DFT results

Formula, Space group, Case, Theory, Remark, Result
ZnFe9Si2, I4/mmm, -, r2SCAN, -, net magnetic moment μ 1.8 μ_B/atom
Na3GeTe3, P2_1/c, "(010) facet, outermost layer Na, subsurface Te and Na, from the bulk band edges", r²SCAN+rVV10, -, E_vac − E_VBM 4.5 eV
PdCuO2, Pmmm, -, r2SCAN, -, cell volume per atom 12 Å3/atom
Ag(111) bonded to Ti-terminated Ti3SiC2(0001), -, -, r²SCAN+rVV10, -, work of separation (WoS) 3.22 J m-2; work of adhesion (limited to the metal's work of cohesion) 2.48 J m-2; θ_c 0 deg; interface distance d_int 2.43 Å
RaSe3, P-42_1m, -, r²SCAN+rVV10, -, mean Bader charge on radium atoms 1.49 e; mean Bader charge on selenium atoms -0.50 e
Sc2In4O9, P-3c1, "In vacancy, site 4d at 1/3 2/3 0.02", HSE06, further charges may be stable, triple donor level (3+/2+) above E_v 0.82 eV; triple donor level (3+/2+) below E_c 3.19 eV; double donor level (2+/1+) above E_v 1.24 eV; double donor level (2+/1+) below E_c 2.77 eV; donor level (1+/0) above E_v 1.34 eV; donor level (1+/0) below E_c 2.67 eV
Ga2GeTe, I-42d, -, LDA, -, wavenumber of the lowest-lying optical phonon at the Brillouin zone centre (negative if imaginary) 56.06 cm⁻¹
MoF4, Fmmm, -, r²SCAN+U+rVV10, -, energy above hull (E_hull) 42 meV atom⁻¹; mass per unit volume 4.56 g cm⁻³
CrOF, Pmmn, -, r²SCAN+U+rVV10, -, Neel temperature 105 K; mean-field ordering temperature 158 K; Curie–Weiss θ 151 K; spin-wave bandwidth 44 meV; maximum spin-wave velocity 1.7 km/s; minimum spin-wave velocity 0.50 km/s
TlNa2Cl5, Cmcm, -, r²SCAN+rVV10, -, energy above hull (E_hull) 42 meV atom⁻¹; crystal binding energy relative to isolated atoms 2.90 eV atom⁻¹; mass per unit volume 3.10 g cm⁻³; formation enthalpy with spin-orbit coupling -1.490 eV atom⁻¹
GaAlN2, R3m, -0.5% uniaxial strain along [11-20], HSE06+BSE, -, RI at 589 nm (incl. excitons) 2.375
FeKCs2F6 double perovskite, -, "(111) facet, outermost layer half a layer of K, subsurface Cs", r²SCAN+U, -, sphere-integrated magnetic moment of the topmost iron atoms 4.05 μ_B
Pt4Cu3CaO12, Im-3, -, r2SCAN, has imaginary modes; without LO-TO splitting, highest Γ-point phonon frequency 654 cm⁻¹
ordered In0.5Al0.5F2, I4/mcm, -, r²SCAN shifted to the HSE06 gap, -, refractive index extrapolated to infinite wavelength 1.79; ε_∞ 3.20; n at 589 nm 1.86; static electronic birefringence 0.138; birefringence at 589 nm 0.183; constringence 15
RhPtCuS4, Imma, -, r2SCAN, -, static relative permittivity 15
GaMnCuS3, Cm, -, r²SCAN and HSE06, -, C46 -7.6 GPa
Pb(001) on Sr-ended SrMoO3(001) (cubic perovskite structure), -, -, r²SCAN+rVV10, -, work of separation (WoS) 0.69 J m-2; work of adhesion (limited to the metal's work of cohesion) 0.69 J m-2; θ_c 62 deg
KTl2GaF6, Fm-3m, -, r2SCAN, -, mean Bader charge on potassium atoms 0.88 e; mean Bader charge on thallium atoms 0.89 e; mean Bader charge on gallium atoms 2.19 e; mean Bader charge on fluorine atoms -0.81 e
NiCoW2, I4/mmm, -, PBEsol, -, mass per unit volume 15.68 g cm⁻³; average nearest-neighbor distance 2.624 Å; length of lattice vector a 3.734 Å; unit-cell edge length c 7.372 Å; mean separation ⟨d⟩ between tungsten and its 12 closest neighbors 2.629 Å
IrZrSb, F-43m, -, r2SCAN, without LO-TO splitting, highest Γ-point phonon frequency 202 cm⁻¹
Ta2N, P-31m, "(10-10) surface, ending in Ta2N over Ta2N", r2SCAN, -, work function Φ 3.8 eV
Ir2BaB2, I4/mmm, -, r2SCAN, -, Ba 5d PDOS at E_F (states/eV/Ba atom) 0.34; Ir 5d PDOS at E_F (states/eV/Ir atom) 0.19; B 2p PDOS at E_F (states/eV/B atom) 0.15
ordered Sc0.4In0.2Al0.4N, R3m, at 1.5 GPa, MACE-MPA-0 (machine-learned potential), -, cell volume per atom 11 Å3/atom
amorphous Hf0.53Al0.39Nb0.08O1.845, -, -, r²SCAN+rVV10, a learned potential made the glass; this method failed its lab check; its conductivities tend to be low, AF thermal conductivity at 300 K 0.855 W/m-K; D_th at 300 K 0.344 mm²/s